Simulation summary

Within rev-vdW-DF2, AsCV2 MAX phase is found to have a V spin magnetic moment m_s of 0.00 μB. 1T-vanadium(II) chloride was studied in r2SCAN+D4, where its V spin magnetic moment m_s equals 2.43 μB.